Q: What does PBEsol+SOC give for rock-salt YSe [Fm-3m]?
A: The N(E) within ~0.2 eV of EF is 0.485 states/eV per atom and the average electron speed at the Fermi level is 8.676 10⁵ m/s.

Q: What does r2SCAN give for TiV2Al4 [I4/mmm]?
A: The ħω_p is 1.93 eV, the Fermi-surface rms average of vF is 2.50 ×10⁵ m/s, the ρ·λ is 35.4 ×10⁻¹⁶ Ω m², the lowest plasma frequency ωp is 1.93 eV, the maximum Drude plasma frequency is 1.94 eV and the product of resistivity and electron mean free path along the most favourable axis is 35.0 ×10⁻¹⁶ Ω m².

Q: What does r2SCAN give for Sn-119 Moessbauer spectrometry of AgAu5Sn6 [C2/m]?
A: The mean IS (vs. CaSnO3 or SnO2) is 2.42 mm/s.

Q: What does r2SCAN give for ScPd2 [Pnma]?
A: The incompressibility is 142 GPa.

Q: What does r2SCAN+rVV10 give for a film of hexagonal WN(10-12) on hexagonal CrSb(10-10)?
A: The interface separation energy is 3.16 J m⁻², the d_min (film–substrate) is 2.68 Å and the interfacial contact potential is -0.49 eV.

Task: estimate the r2SCAN result for HfZr2AuN [P4/mmm].
Answer: ρλ product along the least favorable axis 15.7 ×10⁻¹⁶ Ω m²

Task: estimate the PBEsol result for scheelite-type lead tungstate [I41/a].
Answer: mh* (harmonic average over directions) 1.395 m_0

Task: estimate the MACE-MPA-0 (machine-learned potential) result for Sc3CuNi2 [P4/mmm].
Answer: incompressibility 99 GPa

Q: What does r2SCAN give for VMoRh3 [C2/c]?
A: The ħω_p is 4.83 eV, the Fermi-surface rms average of vF is 3.61 ×10⁵ m/s, the ρ·λ is 8.51 ×10⁻¹⁶ Ω m², the lowest plasma frequency ωp is 3.85 eV, the maximum Drude plasma frequency is 5.73 eV and the product of resistivity and electron mean free path along the most favourable axis is 6.45 ×10⁻¹⁶ Ω m².

Q: What does r2SCAN give for Ca3Lu4O9 [R3] (at 600 K)?
A: The grain-interior phonon thermal conductivity parallel to a at 100 nm grain size is 1.7 W/(m K), the b-axis κph within one 100 nm crystallite is 1.7 W/(m K) and the c-axis κph within one 100 nm crystallite is 1.6 W/(m K).

Q: What does HSE06 give for LaHgHfAs3 [P21/m]?
A: The computed band gap is 0.00 eV.

Q: What does r2SCAN + SOC give for electrons in GeAs2Te4 [R-3m] (remark: The undoped crystal's own electrons and holes change the coefficient by 10 μV/K or more up to 10¹⁸ per cm³ at 300 K, up to 10¹⁹ at 600 K and up to 10²⁰ at 900 K, and the second set's often at heavier doping and lower temperature too. Those values hang on the gap, and on giving electrons and holes the same relaxation time. r2SCAN usually makes a gap too narrow. HSE06 gives these bands a gap of 0.31 eV)?
A: The largest ratio of power factor to scattering time at 300 K is 46 ×10¹⁰ W/(m K² s).